Calculated properties

When BiKMn (P4/nmm) is calculated with r²SCAN, the unit-cell volume is 188.5 Å³, the number of formula units Z is 2 and the volume per atom is 31.41 Å³.

When C₄CrHfV₂ (R3m) is calculated with PBEsol, the unit cell volume (hexagonal axes, 24 atoms) is 226.8 Å³.

We ran PBEsol on B2 AgMg (Pm3̄m) and found that its volume of the conventional unit cell is 35.35 Å³ and its number of atoms in the cell is 2.

When tetradymite Bi₂STe₂ is calculated with rev-vdW-DF2, the unit-cell volume (hexagonal axes, 15 atoms) is 477.4 Å³ and the volume per atom is 31.83 Å³.

We ran r2SCAN+U on O₄Ti₂V (C222₁) and found that its volume of the conventional unit cell is 630.0 Å³, its number of formula units Z is 8 and its volume per atom is 11.25 Å³.

We ran r²SCAN on Ba₄O₉Rb₂Si₂ (C2/m) and found that its unit cell volume is 589.6 Å³, its number of atoms in the cell is 34 and its volume per atom is 17.34 Å³.

We ran HSE06 on Mg2Hg2ZnCd3S8 (Pm) and found that its unit cell volume (16 atoms) is 386.8 Å³ and its volume per atom is 24.17 Å³.

We ran r2SCAN+rVV10 on Mg2Al2Po5 (P-3m1) and found that its cell volume is 293.7 Å³ and its number of formula units Z is 1.

We ran SevenNet-l3i5+D3(BJ) (machine-learned potential) on PbAl2ZrO6 (R32) and found that its unit-cell volume (hexagonal axes) is 313.9 Å³, its number of atoms in the cell is 30 and its volume per atom is 10.46 Å³.

When CoCuZnZr (F4̄3m) is calculated with rSCAN, the volume of the conventional unit cell (Z = 4) is 232.3 Å³ and the volume per atom is 14.52 Å³.

We ran PBE0 on BeK₂P₂Rb₂ (R3̄m) and found that its volume of the unit cell (hexagonal axes) is 721.8 Å³, its number of atoms in the cell is 21 and its volume per atom is 34.37 Å³.

When BInN₂ (P6̄m2) is calculated with LDA, the cell volume V is 56.65 Å³ and the number of atoms in the cell is 4.

When CoGeNiSi (Pmm2) is calculated with PET-OMat-S (machine-learned potential) (remark: doubtful: it relaxed to a cell whose proportions differ from the given one's by over 8%), the unit cell volume (Z = 1) is 49.12 Å³ and the volume per atom is 12.28 Å³.

When CdHg₄MgS₆ (Cm) is calculated with PET-MAD-S 1.6 (machine-learned potential), the unit cell volume is 610.9 Å³ and the number of formula units Z is 2.

When TiO₂ (titanium dioxide) (Pbca) is calculated with r²SCAN, the unit cell volume is 461.8 Å³ and the number of atoms in the cell is 48.

When GeO₈SiZr₂ (I4̄m2) is calculated with HSE06, the cell volume is 271.2 Å³ and the number of atoms in the cell is 24.

We ran PBEsol on F₅Rb₄Tl (I4) and found that its conventional cell volume is 438.6 Å³, its number of atoms in the cell is 20 and its volume per atom is 21.93 Å³.

We ran GFN1-xTB (tight binding) on C₇Ge (P4̄3m) and found that its unit cell volume (Z = 1) is 57.07 Å³.

We ran rev-vdW-DF2 on GaY (Cmcm) and found that its conventional cell volume is 190.2 Å³ and its number of atoms in the cell is 8.

We ran r2SCAN+D4 on tellurium-I and found that its unit cell volume is 104.5 Å³ and its number of atoms in the cell is 3.

When Cs₂F₅Ni (P4/mmm) is calculated with PBEsol, the volume of the conventional unit cell is 163.0 Å³ and the number of formula units Z is 1.

We ran r²SCAN on HfMoN₄Zr₂ (Cm) and found that its volume of the unit cell (Z = 2) is 188.2 Å³ and its volume per atom is 11.76 Å³.

We ran MACE-MPA-0 (machine-learned potential) on Mo3NiB3 (Cmcm) and found that its cell volume is 288.0 Å³ and its number of atoms in the cell is 28.

We ran SevenNet-0 (machine-learned potential) on PtTa₅ (C2/m) and found that its unit-cell volume is 214.0 Å³, its number of formula units Z is 2 and its volume per atom is 17.84 Å³.